According to PBEsol+DMFT at 600 K with a fixed double counting, cubic Mn₂VAl intermetallic [Fm-3m, #225] (double counting: fixed, kelvin: 600) has a minimum of the magnetic-ion character at the VBM and at the CBM (DMFT, 0 if gapless or if the gap is set by a wide band) of 0.0 % and a mean long-time local moment on manganese in dynamical mean-field theory of 1.5 Bohr magnetons.
According to PBEsol+DMFT at 600 K, trigonal LiMnRuBr₆ (lithium manganese ruthenium bromide) [P312, #149] (double counting: following, kelvin: 600) has a minimum of the magnetic-ion character at the VBM and at the CBM (DMFT, 0 if gapless or if the gap is set by a wide band) of 79 %.
At the PBEsol+DMFT at 600 K with a fixed double counting level, orthorhombic WMnSi (tungsten manganese silicide) [Cmcm, #63] (double counting: fixed, kelvin: 600) shows a minimum of the magnetic-ion character at the VBM and at the CBM (DMFT, 0 if gapless or if the gap is set by a wide band) of 0.0 % and a mean long-time local moment on manganese in dynamical mean-field theory of 0.9 Bohr magnetons.
At the PBEsol+DMFT at 600 K level, MnRh2Se4 [Fd-3m] (double counting: following, kelvin: 600) shows a minimum of the magnetic-ion character at the VBM and at the CBM (DMFT, 0 if gapless or if the gap is set by a wide band) of 6 %.